At the r²SCAN+U level, Mn2FeMoO6 in P1, triclinic shows a cell volume of 111.5 Å³ and a number of atoms in the cell of 10. At the MACE-MPA-0 (machine-learned potential) level, Sc<sub>4</sub>PtCdAlGa in #160 shows a conventional cell volume (hexagonal axes) of 473.0 Å³ and a number of atoms in the cell of 24. According to DFT-PBEsol, ordered Cd<sub>0.5</sub>Zn<sub>0.5</sub>Se in #156 has a unit cell volume (4 atoms) of 101.0 Å³. At the CHGNet 0.3.0 (machine-learned potential) level, In<sub>2</sub>NP in #156 shows a unit cell volume (4 atoms) of 82.93 Å³. At the DFT-HSE06 level, Y<sub>4</sub>Bi<sub>3</sub>Sb in #65 shows a unit-cell volume (Z = 2) of 494.6 Å³. According to DFT-HSE06, Sc<sub>2</sub>Zr<sub>2</sub>O<sub>7</sub> in #12 has a conventional cell volume of 323.5 Å³ and a number of atoms in the cell of 22. At the MACE-MPA-0 (machine-learned potential) level, BaIr<sub>2</sub>Cu in #160 shows a cell volume (hexagonal axes) of 282.5 Å³ and a number of formula units Z of 3. At the DFT-PBE level, orthorhombic cerium(III) vanadium(III) oxide shows a cell volume V of 239.8 Å³ and a number of formula units Z of 4. At the DFT-PBEsol level, AuBSi in #194 shows a unit cell volume of 82.27 Å³ and a number of formula units Z of 2. According to DFT-r2SCAN, GeSiS<sub>4</sub> in #82 has a conventional cell volume of 279.2 Å³ and a number of formula units Z of 2. At the DFT-r2SCAN level, LaIrO<sub>4</sub> in #14 shows a unit cell volume of 346.6 Å³ and a number of formula units Z of 4. At the DFT-r2SCAN level, PdSiTeO<sub>6</sub> in #149 shows a unit cell volume of 98.10 Å³ and a number of formula units Z of 1. At the DFT-PBEsol level, Hf<sub>3</sub>Zn<sub>2</sub>In in #123 shows a unit cell volume (Z = 1) of 110.7 Å³. According to AM05, δ-AuSn in P63/mmc has a cell volume V (Z = 2) of 89.73 Å³. According to DFT-PBEsol, Li<sub>2</sub>BaAsP in #107 has a unit cell volume of 205.8 Å³ and a number of atoms in the cell of 10. According to PET-MAD-S 1.6 (machine-learned potential), RbScTeSe in #1 has a volume of the conventional unit cell (12 atoms) of 370.4 Å³. At the DFT-r2SCAN level, LaPdO2Cl in Pnma, orthorhombic shows a unit cell volume of 354.8 Å³ and a number of formula units Z of 4. According to r²SCAN+rVV10, NaLaSiSe<sub>4</sub> in #19 has a volume of the conventional unit cell (28 atoms) of 785.1 Å³. According to DFT-r2SCAN, ErH3O3 in P63/m (remark: not the ground state) has a cell volume of 118.3 Å³, a number of atoms in the cell of 14 and a volume per atom of 8.454 Å³. At the r²SCAN+rVV10 level, Rb<sub>2</sub>Te<sub>2</sub> in #55 shows a cell volume of 310.7 Å³ and a number of atoms in the cell of 8. According to PET-OMat-S (machine-learned potential), Co4Si3Ge in Im-3m has a volume of the unit cell of 179.7 Å³ and a number of formula units Z of 2. At the DFT-r2SCAN level, Zn4AlIn3N4O4 in P1 shows a volume of the conventional unit cell (16 atoms) of 208.7 Å³. According to MACE-MPA-0 (machine-learned potential), Ti<sub>3</sub>Nb<sub>2</sub>C<sub>2</sub>N<sub>3</sub> in #160 has a volume of the conventional unit cell (hexagonal axes, 30 atoms) of 309.7 Å³ and a volume per atom of 10.32 Å³. According to r²SCAN+D4, UWO6 in Amm2 has a volume of the unit cell (Z = 2) of 258.1 Å³. At the DFT-PBEsol level, NbWMo in #12 shows a cell volume (12 atoms) of 193.1 Å³. According to PET-MAD-S 1.6 (machine-learned potential), niobium monoarsenide in #109 has a cell volume V (Z = 4) of 140.4 Å³. According to DFT-HSE06, LaInS<sub>2</sub> in #166 has a conventional cell volume (hexagonal axes, Z = 3) of 348.8 Å³. According to r²SCAN+rVV10, Hg6SeSTe4 in C2, monoclinic has a cell volume (24 atoms) of 700.4 Å³ and a volume per atom of 29.18 Å³. According to optB86b-vdW, Pd<sub>2</sub>MnGa in #225 has a volume of the unit cell (16 atoms) of 231.2 Å³. According to DFT-PBEsol, YSc3Ga3N7 in R3m has a volume of the unit cell (hexagonal axes) of 456.4 Å³ and a number of atoms in the cell of 42. According to DFT-PBEsol, Sr2SnO4 in Fddd has a unit-cell volume of 970.6 Å³, a number of formula units Z of 8 and a volume per atom of 17.33 Å³. At the DFT-r2SCAN level, Sr<sub>3</sub>GeO<sub>5</sub> in #130 shows a cell volume (Z = 4) of 556.2 Å³.